Calculated properties

r2SCAN+U predicts that Ba3NpPu2O9 (P-3m1) has an electrons per atom (filled shells, Pu 6d) of 1.5, a band centre from the valence band top (filled shells, Pu 6d) of -4.16 eV, an electrons per atom (filled shells, Pu 5f) of 4.8, a band centre from the valence band top (filled shells, Pu 5f) of -1.59 eV, an electrons per atom (filled shells, O 2p) of 4.8 and a band centre from the valence band top (filled shells, O 2p) of -3.35 eV.

r2SCAN meta-GGA predicts that Sr3NiZn2 (Pnma) has an electrons per atom (filled shells, Ni 3d) of 9.2, a band centre from the Fermi level (filled shells, Ni 3d) of -1.53 eV, an electrons per atom (filled shells, Zn 3d) of 10 and a band centre from the Fermi level (filled shells, Zn 3d) of -7.34 eV.

r2SCAN+U gives Cs4CaNp3O12 (Im-3m) an electrons per atom (filled shells, O 2p) of 4.7 and a band centre from the valence band top (filled shells, O 2p) of -1.84 eV.

r2SCAN meta-GGA predicts that Fe5Ni7 (C2/m) has an electrons per atom (filled shells, Fe 3d) of 6.7, a band centre from the Fermi level (filled shells, Fe 3d) of -3.14 eV, an electrons per atom (filled shells, Ni 3d) of 8.8 and a band centre from the Fermi level (filled shells, Ni 3d) of -2.29 eV.